Computed values

At the r2SCAN level, Au2 Ca1 Sn2 Sr1 (11-20) (P-3m1) (9.6 Å slab) shows an electronic density of states near the Fermi level (within about 0.2 eV) of 0.369 states/eV per atom.

According to r²SCAN+U+rVV10, FeF4 (P21/c) has a 44 component of the elastic stiffness tensor in Voigt notation of 52.8 GPa, a 55 component of the elastic stiffness tensor in Voigt notation of 23.6 GPa, a 66 component of the elastic stiffness tensor in Voigt notation of 21.7 GPa, a 15 component of the elastic stiffness tensor in Voigt notation of -2.5 GPa, a 25 component of the elastic stiffness tensor in Voigt notation of -11.4 GPa and a 35 component of the elastic stiffness tensor in Voigt notation of -18.8 GPa.